{"formula": "MnP₂S₆", "sg": "C2", "xc": "r2SCAN+rVV10", "mean atomic spin moment of manganese including its induced spin density [Bohr magnetons]": 3}
{"formula": "Ni₂Ge(BO₃)₂", "sg": "R3̄", "xc": "r2SCAN+U+rVV10", "mean atomic spin moment of nickel including its induced spin density [Bohr magnetons]": 2}
{"formula": "Na3GdI2Br4", "sg": "C2", "xc": "r2SCAN+rVV10", "mean atomic spin moment of gadolinium including its induced spin density [Bohr magnetons]": 7}
{"formula": "TlFeTc₂O₈", "sg": "P1̄", "xc": "r²SCAN", "mean atomic spin moment of iron including its induced spin density [Bohr magnetons]": 2.99}
{"formula": "LaGdV₂O₈", "sg": "I4̄m2", "xc": "r²SCAN", "mean atomic spin moment of gadolinium including its induced spin density [Bohr magnetons]": 7}
{"formula": "Nd5V2O12", "sg": "P-1", "xc": "r2SCAN+U", "mean atomic spin moment of vanadium including its induced spin density [Bohr magnetons]": 0.50}
{"formula": "Co₂ZnGa", "sg": "I4/mmm", "xc": "r²SCAN", "remark": "With all its spins parallel, the crystal lies 31 meV per spin above this order in r2SCAN, which is far less than in the model. So its spins don't follow the model, and none of these values can be relied on", "mean atomic spin moment of cobalt including its induced spin density [Bohr magnetons]": 0.97}
{"formula": "EuAg₂", "sg": "Imma", "xc": "r2SCAN+U", "mean atomic spin moment of europium including its induced spin density [Bohr magnetons]": 7.19}
{"formula": "CrVS₃", "sg": "R3̄", "xc": "r²SCAN", "mean atomic spin moment of chromium including its induced spin density [Bohr magnetons]": 3, "mean atomic spin moment of vanadium including its induced spin density [Bohr magnetons]": 2}
{"formula": "LiSrNiF6", "sg": "P-31c", "xc": "r2SCAN+U", "mean atomic spin moment of nickel including its induced spin density [Bohr magnetons]": 3}
{"formula": "Ba₂SrCo₂O₆", "sg": "R3̄m", "xc": "r2SCAN+U", "mean atomic spin moment of cobalt including its induced spin density [Bohr magnetons]": 4}
{"formula": "CsRbFe₂Cl₈", "sg": "C2/m", "xc": "r2SCAN+U+rVV10", "mean atomic spin moment of iron including its induced spin density [Bohr magnetons]": 5}